Simulation summary

Pb8Tb18I18Cl (P-3m1), element: Cl by r²SCAN+rVV10, harmonic => band-edge frequency ratio f_upper/f_lower of the first phononic bandgap calculated with r2SCAN (1 if no gap exists) 1, r2SCAN ZPE 16.8 meV/atom, harmonic vibrational entropy at 298 K from r2SCAN 2160 J/(mol K), Cl phonon band center from r2SCAN 128 cm^-1, average force constant of the Cl atoms from the r2SCAN meta-GGA 35 N/m, one-dimensional root-mean-square displacement of chlorine at 0 K from r2SCAN 0.0625 Å
CsCuO (Cmcm, No. 63) by r²SCAN+rVV10, harmonic => band-edge frequency ratio f_upper/f_lower of the first phononic bandgap calculated with r2SCAN (1 if no gap exists) 1.18, r2SCAN ZPE 39.3 meV/atom, harmonic vibrational entropy at 298 K from r2SCAN 113.1 J/(mol K)
defect chalcopyrite cadmium indium telluride (CdIn2Te4) (I-4, No. 82) by r²SCAN+rVV10, harmonic => band-edge frequency ratio f_upper/f_lower of the first phononic bandgap calculated with r2SCAN (1 if no gap exists) 1.13, r2SCAN ZPE 19.5 meV/atom, harmonic vibrational entropy at 298 K from r2SCAN 324.8 J/(mol K)
La3RuIn (P63/mmc, No. 194) by r²SCAN, harmonic => band-edge frequency ratio f_upper/f_lower of the first phononic bandgap calculated with r2SCAN (1 if no gap exists) 1, r2SCAN ZPE 15.3 meV/atom, harmonic vibrational entropy at 298 K from r2SCAN 251.0 J/(mol K)
Sc5Ge4 (Cmce) by r²SCAN, harmonic => band-edge frequency ratio f_upper/f_lower of the first phononic bandgap calculated with r2SCAN (1 if no gap exists) 1, r2SCAN ZPE 33.0 meV/atom, harmonic vibrational entropy at 298 K from r2SCAN 279.0 J/(mol K)
Tb2Ni6InAl9 (P6/mmm, No. 191), element: In by r²SCAN, harmonic => band-edge frequency ratio f_upper/f_lower of the first phononic bandgap calculated with r2SCAN (1 if no gap exists) 1, r2SCAN ZPE 41.5 meV/atom, harmonic vibrational entropy at 298 K from r2SCAN 490 J/(mol K), In phonon band center from r2SCAN 112 cm^-1, average force constant of the In atoms from the r2SCAN meta-GGA 99 N/m, one-dimensional root-mean-square displacement of indium at 0 K from r2SCAN 0.0391 Å
Y2MgGe2 (P4/mbm, No. 127) by r²SCAN, harmonic => band-edge frequency ratio f_upper/f_lower of the first phononic bandgap calculated with r2SCAN (1 if no gap exists) 1.05, r2SCAN ZPE 30.0 meV/atom, harmonic vibrational entropy at 298 K from r2SCAN 165.5 J/(mol K)
ilmenite LN (LiNbO3) by r²SCAN, harmonic => band-edge frequency ratio f_upper/f_lower of the first phononic bandgap calculated with r2SCAN (1 if no gap exists) 1, r2SCAN ZPE 68.6 meV/atom, harmonic vibrational entropy at 298 K from r2SCAN 92.0 J/(mol K) [experiment: LiNbO3 (hexagonal, R3c): standard entropy = 85.4 J/(mol K) (298 K)]
orthorhombic dicalcium silicide (Ca2Si) by r²SCAN, harmonic => band-edge frequency ratio f_upper/f_lower of the first phononic bandgap calculated with r2SCAN (1 if no gap exists) 1, r2SCAN ZPE 32.1 meV/atom, harmonic vibrational entropy at 298 K from r2SCAN 96.9 J/(mol K)
LiTlBa2Te3 (Cmce, No. 64) by r²SCAN+rVV10, harmonic => band-edge frequency ratio f_upper/f_lower of the first phononic bandgap calculated with r2SCAN (1 if no gap exists) 1.27, r2SCAN ZPE 19.0 meV/atom, harmonic vibrational entropy at 298 K from r2SCAN 342.3 J/(mol K)
Rb4Hf2(O2)F10 (C2/m, No. 12), element: O by r²SCAN+rVV10, harmonic => band-edge frequency ratio f_upper/f_lower of the first phononic bandgap calculated with r2SCAN (1 if no gap exists) 1.06, r2SCAN ZPE 46.1 meV/atom, harmonic vibrational entropy at 298 K from r2SCAN 518 J/(mol K), O phonon band center from r2SCAN 409 cm^-1, average force constant of the O atoms from the r2SCAN meta-GGA 222 N/m, one-dimensional root-mean-square displacement of oxygen at 0 K from r2SCAN 0.0693 Å
K2S (Fm-3m) by r²SCAN+rVV10, harmonic => band-edge frequency ratio f_upper/f_lower of the first phononic bandgap calculated with r2SCAN (1 if no gap exists) 1.06, r2SCAN ZPE 24.3 meV/atom, harmonic vibrational entropy at 298 K from r2SCAN 116.4 J/(mol K)
Ba8Zr3Sb4O24 (I4/mmm, No. 139) by r²SCAN, harmonic => band-edge frequency ratio f_upper/f_lower of the first phononic bandgap calculated with r2SCAN (1 if no gap exists) 1.06, r2SCAN ZPE 57.0 meV/atom, harmonic vibrational entropy at 298 K from r2SCAN 913 J/(mol K)
Mg2Pt3O8 (P63mc, No. 186) by r²SCAN, harmonic => band-edge frequency ratio f_upper/f_lower of the first phononic bandgap calculated with r2SCAN (1 if no gap exists) 1.18, r2SCAN ZPE 75.4 meV/atom, harmonic vibrational entropy at 298 K from r2SCAN 213 J/(mol K)
NbCuSi (Pnma, No. 62), element: Cu by r²SCAN, harmonic => band-edge frequency ratio f_upper/f_lower of the first phononic bandgap calculated with r2SCAN (1 if no gap exists) 1.46, r2SCAN ZPE 44.6 meV/atom, harmonic vibrational entropy at 298 K from r2SCAN 75.9 J/(mol K), Cu phonon band center from r2SCAN 184 cm^-1, average force constant of the Cu atoms from the r2SCAN meta-GGA 144 N/m, one-dimensional root-mean-square displacement of copper at 0 K from r2SCAN 0.0404 Å
cubic perovskite caesium magnesium fluoride (CsMgF3) by r²SCAN, harmonic => band-edge frequency ratio f_upper/f_lower of the first phononic bandgap calculated with r2SCAN (1 if no gap exists) 1.32, r2SCAN ZPE 42.0 meV/atom, harmonic vibrational entropy at 298 K from r2SCAN 133.5 J/(mol K), r2SCAN ω_tilt of the octahedra (imaginary shown as negative) 194 cm^-1
Cd2Ge2Sb3N (C2, No. 5) by r²SCAN, harmonic => band-edge frequency ratio f_upper/f_lower of the first phononic bandgap calculated with r2SCAN (1 if no gap exists) 1.07, r2SCAN ZPE 31.8 meV/atom, harmonic vibrational entropy at 298 K from r2SCAN 308.8 J/(mol K)
La2GaP (Cmcm, No. 63) by r²SCAN, harmonic => band-edge frequency ratio f_upper/f_lower of the first phononic bandgap calculated with r2SCAN (1 if no gap exists) 1.09, r2SCAN ZPE 24.9 meV/atom, harmonic vibrational entropy at 298 K from r2SCAN 156.0 J/(mol K)
Mg2Ag3 (I4/mmm) by r²SCAN+rVV10, harmonic => band-edge frequency ratio f_upper/f_lower of the first phononic bandgap calculated with r2SCAN (1 if no gap exists) 1.54, r2SCAN ZPE 26.9 meV/atom, harmonic vibrational entropy at 298 K from r2SCAN 192.5 J/(mol K)
In5As3Se3 (Pmm2) by r²SCAN+rVV10, harmonic => band-edge frequency ratio f_upper/f_lower of the first phononic bandgap calculated with r2SCAN (1 if no gap exists) 1, r2SCAN ZPE 26.0 meV/atom, harmonic vibrational entropy at 298 K from r2SCAN 444 J/(mol K)
ZnCN2 (zinc carbodiimide) (I-42d, No. 122) by r²SCAN, harmonic => band-edge frequency ratio f_upper/f_lower of the first phononic bandgap calculated with r2SCAN (1 if no gap exists) 1.21, r2SCAN ZPE 105.2 meV/atom, harmonic vibrational entropy at 298 K from r2SCAN 74.0 J/(mol K)
CsNb4O10 (P-1) by r²SCAN, harmonic => band-edge frequency ratio f_upper/f_lower of the first phononic bandgap calculated with r2SCAN (1 if no gap exists) 1.06, r2SCAN ZPE 64.0 meV/atom, harmonic vibrational entropy at 298 K from r2SCAN 336 J/(mol K)
MgSiO3 post-perovskite (Cmcm) by r²SCAN, harmonic => band-edge frequency ratio f_upper/f_lower of the first phononic bandgap calculated with r2SCAN (1 if no gap exists) 1, r2SCAN ZPE 90.9 meV/atom, harmonic vibrational entropy at 298 K from r2SCAN 56.5 J/(mol K) [experiment: MgSiO3 (orthoenstatite, Pbca): standard entropy = 65.5 J/(mol K) (298.15 K)]
Ba2ZnAs2 (Ibam, No. 72) by r²SCAN, harmonic => band-edge frequency ratio f_upper/f_lower of the first phononic bandgap calculated with r2SCAN (1 if no gap exists) 1, r2SCAN ZPE 20.4 meV/atom, harmonic vibrational entropy at 298 K from r2SCAN 217.5 J/(mol K)